Nb6TiPt (Pm-3); PET-OMat-S (machine-learned potential); unit cell volume: 143.2 Å³; number of atoms in the cell: 8; volume per atom: 17.90 Å³
Sc2FeGe4Sn2 (I4/mmm); HSE06; unit cell volume: 345.6 Å³; number of atoms in the cell: 18
PdPb2 (I4/mcm); HSE06; unit cell volume: 281.8 Å³; number of atoms in the cell: 12; volume per atom: 23.48 Å³
Be2CuGaS4 (I-42m); r2SCAN; unit cell volume (Z = 2): 265.2 Å³; volume per atom: 16.58 Å³